| formula | symmetry | system | theory | result |
|---|---|---|---|---|
| NbN | Pm-3m | on the lattice of NbO | SevenNet-0 (machine-learned potential) | lowest optical phonon frequency at Γ (imaginary shown as negative) -43.38 cm-1 |
| ZnMg₃Te₄ | P4̄3m, #215 | +4.5% biaxial strain in the (111) plane | PBEsol | lowest optical phonon frequency at Γ (imaginary shown as negative) 55.87 cm-1; ε∞ (isotropic average) 6.459; long-wavelength index of refraction (isotropic average) 2.542 |
| Heusler AlCo₂Nb | - | +1.6% biaxial strain in the (001) plane | r2SCAN | lowest optical phonon frequency at Γ (imaginary shown as negative) 213.4 cm-1 |
| β1-AlCu₃ | Fm3̄m, #225 | -0.75% uniaxial strain along [111] | r2SCAN | lowest optical phonon frequency at Γ (imaginary shown as negative) 164.1 cm-1 |
| AgPd₄Y | F4̄3m, #216 | - | PBEsol | lowest optical phonon frequency at Γ (imaginary shown as negative) 59.70 cm-1; total EPC strength λ 0.383; 300 K electron mean free path 5.478 nm |
| Ni₄TiHf₂Ge₄ | Immm, #71 | - | MACE-MPA-0 (machine-learned potential) | lowest optical phonon frequency at Γ (imaginary shown as negative) 72.53 cm-1 |
| AlGaIn₂Sb₃As | P1, #1 | +2% biaxial strain in the (001) plane | PBEsol | lowest optical phonon frequency at Γ (imaginary shown as negative) 47.29 cm-1 |
| zinc(II) selenide | - | -3% uniaxial strain along [001] | LDA | lowest optical phonon frequency at Γ (imaginary shown as negative) 218.2 cm-1 |
| SnCu₂BeSeS₃ | P1, #1 | at 20 GPa | PBEsol | lowest optical phonon frequency at Γ (imaginary shown as negative) 61.47 cm-1 |
| HfSc₂MgN₄ | P2/m, #10 | +2% uniaxial strain along [100] | PBEsol | lowest optical phonon frequency at Γ (imaginary shown as negative) 119.0 cm-1 |
| PbSn₃Co₂ | Fmm2, #42 | at 6 GPa | PBEsol | lowest optical phonon frequency at Γ (imaginary shown as negative) 103.1 cm-1 |
| HfCu2 | P6/mmm | +2.25% biaxial strain in the (0001) plane | SG4 | lowest optical phonon frequency at Γ (imaginary shown as negative) 111.3 cm-1 |
| Hf3TiPd2 | P4mm | - | PET-OMat-S (machine-learned potential) | lowest optical phonon frequency at Γ (imaginary shown as negative) 60.04 cm-1 |
| Al₃N₂As | P3m1, #156 | on the lattice of Al3N2P | r2SCAN | lowest optical phonon frequency at Γ (imaginary shown as negative) 51.78 cm-1 |
| Zr3Nb3N4 | R32 | - | PET-OMAD-S (machine-learned potential) | lowest optical phonon frequency at Γ (imaginary shown as negative) 160.6 cm-1 |
| Al₄BaO₇ | C2/c, #15 | - | rigid-ion Morse (force field) | lowest optical phonon frequency at Γ (imaginary shown as negative) 61.88 cm-1 |
| PtSnZr₂S₈ | P3m1, #156 | - | r2SCAN+rVV10 | lowest optical phonon frequency at Γ (imaginary shown as negative) 19.87 cm-1 |
| AlGa₂In₂P₅ | R3m, #160 | - | PET-OMAD-S (machine-learned potential) | lowest optical phonon frequency at Γ (imaginary shown as negative) 40.10 cm-1; isotropic average of the lattice thermal conductivity tensor at room temperature 27.04 W/m-K; in-plane (⊥ c) lattice thermal conductivity at room temperature 31.05 W/m-K; average κL at room temperature (isotopically pure) 27.41 W/m-K |
| In5AlP4As2 | P3m1 | - | PBEsol | lowest optical phonon frequency at Γ (imaginary shown as negative) 26.54 cm-1; isotropic average of the lattice thermal conductivity tensor at room temperature 10.91 W/m-K; in-plane (⊥ c) lattice thermal conductivity at room temperature 12.98 W/m-K; average κL at room temperature (isotopically pure) 10.93 W/m-K |
| GaSb₂BP₄ | Pm, #6 | - | PET-OMat-S (machine-learned potential) | lowest optical phonon frequency at Γ (imaginary shown as negative) 57.26 cm-1 |
| In₂BP₂Sb | P3m1, #156 | - | PET-OMat-S (machine-learned potential) | lowest optical phonon frequency at Γ (imaginary shown as negative) 39.59 cm-1 |
| SnSi₃ | P4̄m2, #115 | at 2 GPa | PET-MAD-S 1.6 (machine-learned potential) | lowest optical phonon frequency at Γ (imaginary shown as negative) 107.3 cm-1 |
| TaPd2Pt | P4/mmm | - | HSE06 | lowest optical phonon frequency at Γ (imaginary shown as negative) 96.43 cm-1 |
| RuCuCaSi₂ | I4̄m2, #119 | - | r2SCAN | lowest optical phonon frequency at Γ (imaginary shown as negative) 158.6 cm-1 |